{"formula": "K3LuP2", "sg": "Ibam", "xc": "r²SCAN+rVV10", "band centre from the valence band top (filled shells, P 3p) [eV]": -1.01}
{"formula": "Cs2PbCu2Br6", "sg": "C2/m", "xc": "r²SCAN+rVV10", "band centre from the valence band top (filled shells, Cu 3d) [eV]": -0.97, "electrons per atom (filled shells, Br 4p)": 5.6, "band centre from the valence band top (filled shells, Br 4p) [eV]": -2.93}
{"formula": "ThTe2Br2", "sg": "C2/m", "xc": "r²SCAN+rVV10", "band centre from the valence band top (filled shells, Te 5p) [eV]": -2.20, "electrons per atom (filled shells, Br 4p)": 5.2, "band centre from the valence band top (filled shells, Br 4p) [eV]": -3.50}
{"formula": "Y3Ag3ZrTe8", "sg": "R-3m", "xc": "r²SCAN+rVV10", "band centre from the valence band top (filled shells, Te 5s) [eV]": -10.95, "electrons per atom (filled shells, Te 5p)": 4.7, "band centre from the valence band top (filled shells, Te 5p) [eV]": -2.51}
{"formula": "CsCuHfSe2S", "sg": "Cmcm", "xc": "r²SCAN+rVV10", "band centre from the valence band top (filled shells, Se 4p) [eV]": -3.09, "electrons per atom (filled shells, S 3p)": 4.9, "band centre from the valence band top (filled shells, S 3p) [eV]": -3.79}
{"formula": "CsTbCdTe3", "sg": "Cmcm", "xc": "r²SCAN+rVV10", "band centre from the valence band top (filled shells, Te 5s) [eV]": -10.48, "electrons per atom (filled shells, Te 5p)": 4.9, "band centre from the valence band top (filled shells, Te 5p) [eV]": -1.80}
{"formula": "KSnCl3", "sg": "Pnma", "xc": "r²SCAN+rVV10", "band centre from the valence band top (filled shells, Cl 3p) [eV]": -2.26}
{"formula": "HgAlICl4", "sg": "C2/m", "xc": "r²SCAN+rVV10", "band centre from the valence band top (filled shells, Cl 3p) [eV]": -2.15}
{"formula": "Cs2TaI4Cl2", "sg": "C2/m", "xc": "r²SCAN+rVV10", "band centre from the valence band top (filled shells, Cl 3p) [eV]": -4.37}
{"formula": "AuIn5Te8", "sg": "P-42m", "xc": "r²SCAN+rVV10", "band centre from the valence band top (filled shells, Te 5s) [eV]": -11.21, "electrons per atom (filled shells, Te 5p)": 4.3, "band centre from the valence band top (filled shells, Te 5p) [eV]": -2.72}
{"formula": "Ba2CaAl2As4", "sg": "C2/m", "xc": "r²SCAN+rVV10", "band centre from the valence band top (filled shells, As 4p) [eV]": -2.22}
{"formula": "Cs2LiNp3S8", "sg": "P1", "xc": "r²SCAN+rVV10", "band centre from the valence band top (filled shells, S 3p) [eV]": -2.01}
{"formula": "CsPrCdSe3", "sg": "Cmcm", "xc": "r²SCAN+rVV10", "band centre from the valence band top (filled shells, Se 4p) [eV]": -1.45}
{"formula": "Cs6Ho21Te34Cl", "sg": "C2/m", "xc": "r²SCAN+rVV10", "band centre from the valence band top (filled shells, Te 5p) [eV]": -2.05, "electrons per atom (filled shells, Cl 3p)": 5.8, "band centre from the valence band top (filled shells, Cl 3p) [eV]": -2.83}
{"formula": "AgGa2Te3I", "sg": "Cm", "xc": "r²SCAN+rVV10", "band centre from the valence band top (filled shells, Te 5s) [eV]": -11.44, "electrons per atom (filled shells, Te 5p)": 4.3, "band centre from the valence band top (filled shells, Te 5p) [eV]": -2.89, "electrons per atom (filled shells, I 5p)": 5.2, "band centre from the valence band top (filled shells, I 5p) [eV]": -2.99}
{"formula": "C20H14SSe", "sg": "P-1", "xc": "r²SCAN+rVV10", "band centre from the valence band top (filled shells, S 3p) [eV]": -2.61}
{"formula": "Fr2AgBiCl6", "sg": "Fm-3m", "xc": "r²SCAN+rVV10", "band centre from the valence band top (filled shells, Cl 3p) [eV]": -2.83}
{"formula": "Cs3GaS3", "sg": "C2/m", "xc": "r²SCAN+rVV10", "band centre from the valence band top (filled shells, S 3p) [eV]": -1.02}
{"formula": "BeSnSb2", "sg": "I-42d", "xc": "r²SCAN+rVV10", "band centre from the valence band top (filled shells, Sb 5p) [eV]": -3.04}
{"formula": "Tl6MnI8", "sg": "P-31m", "xc": "r²SCAN+U+rVV10", "band centre from the valence band top (filled shells, I 5p) [eV]": -1.40}
{"formula": "BaAg2SiTe3Se", "sg": "P1", "xc": "r²SCAN+rVV10", "band centre from the valence band top (filled shells, Te 5s) [eV]": -11.84, "electrons per atom (filled shells, Te 5p)": 4.7, "band centre from the valence band top (filled shells, Te 5p) [eV]": -3.31, "electrons per atom (filled shells, Se 4p)": 4.8, "band centre from the valence band top (filled shells, Se 4p) [eV]": -3.78}
{"formula": "Na3InAs2", "sg": "P2_1/c", "xc": "DFT (r2SCAN)", "band centre from the valence band top (filled shells, As 4p) [eV]": -1.59}
{"formula": "NaCdAcBr6", "sg": "P-31c", "xc": "r²SCAN+rVV10", "band centre from the valence band top (filled shells, Br 4p) [eV]": -1.09}
{"formula": "ZrGeTe4", "sg": "Cmc21", "xc": "r²SCAN+rVV10", "band centre from the valence band top (filled shells, Te 5s) [eV]": -11.21, "electrons per atom (filled shells, Te 5p)": 4.2, "band centre from the valence band top (filled shells, Te 5p) [eV]": -2.82}